First-principles data

When HfPtAu (P4/nmm) is calculated with r2SCAN, harmonic, at constant volume, the harmonic phonon specific heat Cph at 298 K using the r2SCAN functional is 73.2 J/(mol K).
We ran r2SCAN, harmonic, at constant volume on TaSn2 (Fddd) and found that its harmonic phonon specific heat Cph at 298 K using the r2SCAN functional is 72.6 J/(mol K).
When Sc₄SiTe₃ (P6₃/mmc) (element: Te) is calculated with r2SCAN+rVV10, harmonic, at constant volume, the harmonic phonon specific heat Cph at 298 K using the r2SCAN functional is 187.2 J/(mol K).
When ThMoSi₂ (Pnma) is calculated with r2SCAN, harmonic, at constant volume, the harmonic phonon specific heat Cph at 298 K using the r2SCAN functional is 89.2 J/(mol K).